Computed values

Calculations on Mg4CoO5 (space group No. 2) with r2SCAN+U yield a mean Bader charge (Mg) of 1.75 e, a mean Bader charge (Co) of 1.32 e and a mean Bader charge (O) of -1.66 e. With PBEsol, we obtain for Li2MnBr2Cl2 (space group No. 25) ((2,2) superlattice) a mean electron mass of 1.72 m_e.